[DFT-r2SCAN] Tl5Gd3 (space group Cmcm): states at the Fermi level per eV per atom of its element (Gd 5d) = 0.75, states at the Fermi level per eV per atom of its element (Gd 4f) = 0.055, states at the Fermi level per eV per atom of its element (Tl 6s) = 0.035, states at the Fermi level per eV per atom of its element (Tl 6p) = 0.30
[r2SCAN+rVV10 and r2SCAN] Sn2Zn2SbP3 (space group C2): elastic constant (C44) = 50.2 GPa, elastic constant (C55) = 34.7 GPa, elastic constant (C66) = 49.5 GPa, elastic constant (C15) = -12.0 GPa, elastic constant (C25) = 0.0 GPa, elastic constant (C35) = 11.6 GPa